First-principles data

When Na2CdGe2S6 [Cc] is calculated with r²SCAN (remark: signs depend on the cell's orientation), the Pockels tensor component r13 is -0.67 pm/V, the Pockels tensor component r31 is -0.38 pm/V, the Pockels tensor component r23 is 0.22 pm/V and the Pockels tensor component r42 is 0.22 pm/V. We ran r²SCAN + SOC on mobile electrons in BaAu2GeSe2S2 [C2] (remark: The undoped crystal's own electrons and holes change the coefficient by 10 μV/K or more up to 10¹⁸ per cm³ at 900 K, and the second set's often at heavier doping and lower temperature too. Those values hang on the gap, and on giving electrons and holes the same relaxation time. r2SCAN usually makes a gap too narrow. HSE06 gives these bands a gap of 1.38 eV) and found that its Seebeck coefficient S at T = 600 K and doping concentration 1e+18 cm⁻³ is -534 μV K⁻¹, its Seebeck coefficient S at T = 600 K and doping concentration 1e+19 cm⁻³ is -337 μV K⁻¹, its Seebeck coefficient S at T = 600 K and doping concentration 1e+20 cm⁻³ is -156 μV K⁻¹ and its Seebeck coefficient S at T = 600 K and doping concentration 1e+21 cm⁻³ is -62 μV K⁻¹.